{"compound": "LiZrPtGa", "space_group": "F-43m", "system": "(110) slab, 6.7 Å slab", "method": "WC", "remark": "doubtful: it includes the strain energy of another functional's geometry", "γ_surf [J/m²]": 1.75}
{"compound": "Sr2Ga", "space_group": "C2/m", "method": "r2SCAN+rVV10", "theoretical electronic band gap [eV]": 0.00}
{"compound": "arsenic trioxide", "space_group": "C2", "system": "two-dimensional structure, 4L", "method": "HSE06+D3", "cleavage energy [J/m²]": 0.16}
{"compound": "Ca2YCu9", "space_group": "R-3m", "method": "r2SCAN meta-GGA", "imaginary part of the dielectric constant due to interband transitions at 0.5 eV": 132, "imaginary part of the dielectric constant due to interband transitions at 0.75 eV": 73, "imaginary part of the dielectric constant due to interband transitions at 1 eV": 40, "imaginary part of the dielectric constant due to interband transitions at 1.25 eV": 21, "imaginary part of the dielectric constant due to interband transitions at 1.5 eV": 13, "imaginary part of the dielectric constant due to interband transitions at 2 eV": 10}
{"compound": "Ca2Mg2Bi3", "space_group": "C2/m", "method": "r2SCAN+rVV10", "E_hull [meV atom⁻¹]": 25, "cohesive energy [eV atom⁻¹]": 2.98, "density [g/cm^3]": 5.95, "heat of formation with spin-orbit effects included [eV atom⁻¹]": -0.718}
{"compound": "monoclinic HfO2", "space_group": "P21/c", "system": "Sr on Hf's site next to Y on Hf's site", "method": "r2SCAN meta-GGA", "remark": "the host may rearrange around Sr_Hf–Y_Hf(-1)", "transition level (-3/-1) above E_v [eV]": 0.79}
{"compound": "V2IrC", "space_group": "R-3m", "system": "193Ir Mössbauer resonance", "method": "r2SCAN meta-GGA", "isomer shift (IS) at the Ir site relative to Ir metal [mm/s]": 0.61}
{"compound": "ScZrNi2Sn2", "space_group": "R3m", "method": "r2SCAN meta-GGA", "principal EFG component V_zz at the Sc site [×10²¹ V/m²]": -0.31, "(V_xx − V_yy)/V_zz at the Sc site": 0.00, "absolute value of the nuclear quadrupole coupling constant of scandium [MHz]": 1.64, "frequency of the uppermost Sc NQR line [MHz]": 0.351, "principal EFG component V_zz at the Zr site [×10²¹ V/m²]": 0.33, "(V_xx − V_yy)/V_zz at the Zr site": 0.00}
{"compound": "Pm-3m TmTl(110) on F-43m ZnTe(110)", "method": "r2SCAN+rVV10", "remark": "this method failed a lab check: work of separation", "work of separation [J/m²]": 1.00}
{"compound": "CdZn4Se4S", "space_group": "Imm2", "system": "cadmium vacancy defect (Vac_Cd), at the allowed chemical potentials that minimize its formation energy", "method": "r2SCAN with HSE06 band edges", "remark": "further charges may be stable", "formation energy at the VBM for charge state +2 [eV]": 1.58, "formation energy at the VBM for charge state 0 [eV]": 2.29, "formation energy at the VBM for charge state -1 [eV]": 2.59, "formation energy at the VBM for charge state -2 [eV]": 3.61}
{"compound": "aragonite-type samarium borate", "system": "(102) slab", "method": "r2SCAN meta-GGA", "γ_surf [J/m²]": 0.97}
{"compound": "RuCu2Zn5", "space_group": "I4/mmm", "method": "r2SCAN meta-GGA", "shear modulus μ [GPa]": 56.0, "E-modulus [GPa]": 149, "Poisson's ratio (μ)": 0.33, "density [g/cm^3]": 8.91, "bulk modulus B [GPa]": 146, "universal elastic anisotropy (A_U)": 2.6}
{"compound": "ZrIr2Pd", "space_group": "P4/mmm", "method": "vdW-DF-cx", "ΔE_f [eV atom⁻¹]": -0.71}
{"compound": "Zr5Bi3S", "space_group": "P63/mcm", "method": "r2SCAN meta-GGA", "K_0 [GPa]": 110}
{"compound": "Sn4Si7C", "space_group": "Pm", "method": "HSE06 hybrid DFT", "remark": "doubtful: it includes the strain energy of another functional's geometry", "ΔE_f [eV atom⁻¹]": 0.36}
{"compound": "cesium tetrafluoroborate", "space_group": "Pnma", "system": "small hole polaron", "method": "r2SCAN meta-GGA", "E_ST [eV]": 1.95, "E_t − E_v [eV]": 4.98, "distortion energy E_dist [eV]": 3.03, "hopping barrier [eV]": 0.17}
{"compound": "V3CAs", "space_group": "Cmcm", "method": "DFT (PBEsol)", "ΔE_f [eV atom⁻¹]": -0.60}
{"compound": "hafnium monosilicide", "space_group": "Cmcm", "method": "r2SCAN meta-GGA", "partial DOS of Hf 5d states at E_F per eV and Hf atom": 0.34, "partial DOS of Si 3p states at E_F per eV and Si atom": 0.060}
{"compound": "CuV2S4", "space_group": "Fd-3m", "method": "vdW-DF3-opt2", "longitudinal elastic wave velocity [km s⁻¹]": 5.84, "transverse sound velocity [km s⁻¹]": 2.84, "Debye temp. [K]": 372}
{"compound": "Ba4SrAu2S2O6", "space_group": "C2/m", "method": "GW (G0W0@r2SCAN)", "theoretical electronic band gap [eV]": 2.69}
{"compound": "MgZn2P2", "space_group": "P-3m1", "method": "derived from AMSET without the carriers' screening of phonons (r2SCAN's bands fitted to HSE06's, with spin-orbit coupling), and from the phonons' Boltzmann equation (r2SCAN)", "p-type zT_max at 900 K with κ_lat extrapolated from 300 K": 1.017}
{"compound": "K3Al2As3", "space_group": "P2_1/m", "system": "substitutional barium on the potassium site (Ba_K), Wyckoff position 2e (0.95, 0.25, 0.58), at the chemical potential limit most favorable to the defect", "method": "r2SCAN+rVV10 with HSE06 band edges", "remark": "further charges may be stable", "formation energy at the VBM for charge state +1 [eV]": -0.79, "formation energy at the VBM for charge state 0 [eV]": 1.17}
{"compound": "LiSrSmS3", "space_group": "C2/m", "method": "r2SCAN meta-GGA", "volume per atom [Å3/atom]": 23.4}
{"compound": "Sr2CoMoO6", "space_group": "C2/m", "method": "r2SCAN+U", "number of 3d electrons per cobalt atom in filled states": 7.1, "normalized first moment of the occupied Co 3d projected density of states about the VBM [eV]": -2.62, "number of 4d electrons per molybdenum atom in filled states": 3.3, "normalized first moment of the occupied Mo 4d projected density of states about the VBM [eV]": -5.00, "number of 2p electrons per oxygen atom in filled states": 5.1, "normalized first moment of the occupied O 2p projected density of states about the VBM [eV]": -2.94}